AlPN2 (Cc), temperature: 300, bands: hse06, carriers: holes, doping: 19 by phonons at Γ and the response to a field (r²SCAN) → static relative permittivity supplied to AMSET 7.5, effective POP energy 81 meV